Simulation summary

DFT (r2SCAN) predicts that Na2CuP (space group Cmcm) has a unit cell volume of 308.6 Å³, a number of atoms in the cell of 16 and a volume per atom of 19.29 Å³. DFT (r2SCAN) gives Ni3FeSi2 (space group Pmc21) a unit cell volume of 129.7 Å³ and a number of atoms in the cell of 12. AM05 gives Ga2SrSi2 (space group P-3m1) a unit cell volume (5 atoms) of 109.7 Å³. SevenNet-l3i5 (machine-learned potential) gives B2 CoFe a unit cell volume of 22.96 Å³ and a number of atoms in the cell of 2. DFT (r2SCAN) gives CaAg4MgO4 (space group P-3m1) a unit cell volume (80 atoms) of 1052 Å³ and a volume per atom of 13.15 Å³. PET-MAD-S 1.6+D3(BJ) (machine-learned potential) predicts that CdGeI4 (space group Pm) has a unit cell volume (18 atoms) of 641.2 Å³. DFT (PBEsol) predicts that PtBaSi (space group P213) has a unit cell volume of 289.8 Å³, a number of atoms in the cell of 12 and a volume per atom of 24.15 Å³. r²SCAN+rVV10 gives UH2Br (space group R-3m) a unit cell volume (hexagonal axes, Z = 6) of 403.7 Å³ and a volume per atom of 16.82 Å³. r²SCAN+rVV10 predicts that strontium iodide (space group Pnma) has a unit cell volume (Z = 4) of 458.0 Å³. r²SCAN+rVV10 predicts that SrSbAs (space group Cmm2) has a unit cell volume (Z = 4) of 345.1 Å³ and a volume per atom of 28.76 Å³. r²SCAN+rVV10 gives InZnAsTe (space group Pmm2) a unit cell volume of 112.6 Å³ and a number of formula units Z of 1. rigid-ion Morse (force field) gives Zn2MgO3 (space group I-4m2) a unit cell volume (12 atoms) of 141.7 Å³.